Crystal  Space group  Theory  Remark  Result
Sc3C2  R-3m  r2SCAN+rVV10  -  net magnetisation 0.00 μB per formula unit
ZrFeSb  P6_3mc  MS0  other calculations of this phase find no net moment  total magnetic moment per formula unit 1.41 μB
Li2CrF6  P42/mnm  DFT (PBEsol)  -  magnetic moment 2.00 μB/formula unit
Tl4SrV2O8  C2  r2SCAN+rVV10  -  net magnetic moment 0.00 μB per formula unit
Ba3NbSb2NTe  Pnma  DFT (r2SCAN)  -  net magnetic moment 0.00 μB/formula unit
Rb3CrO4  P2_1/m  DFT (PBE)  -  magnetic moment per formula unit 1.00 μB
TmCoSi2  Cmcm  DFT (r2SCAN)  4f moments left out  net moment per formula unit 0.00 μB
Sc2Ti2O5Se2  I4/mmm  DFT (r2SCAN)  -  total magnetic moment 0.00 μB per formula unit
Ca2V2O7  P-1  hybrid DFT (HSE06)  -  total magnetic moment per formula unit 0.00 μ_B
RaGe4O9  P-6c2  DFT (r2SCAN)  -  magnetic moment 0.00 μB per formula unit
PbBiSc5Ti11O32  Cm  DFT (r2SCAN)  -  net moment 0.00 μB/formula unit
Fe2Co3Ni3  P4mm  DFT (PBEsol)  another spin order may be lower  total spin moment 11.91 μB per formula unit